We ran r²SCAN+rVV10 on interstitial H in tetragonal Al<sub>2</sub>AsP (space group I-42d, No. 122) and found that its binding energy of a single interstitial H atom is -1.92 eV, its effective volume of one added hydrogen atom is 1.8 Å³ and its difference in total cell magnetic moment (with minus without one interstitial H atom) is 1 Bohr magnetons.

We ran r²SCAN+rVV10 on rhombohedral Cl<sub>6</sub>GaNa<sub>2</sub>Y (space group R3, No. 146) and found that its E<sub>hull</sub> is 65 meV/atom, its cohesive energy is 3.83 eV atom⁻¹ and its calculated density is 2.60 g cm⁻³.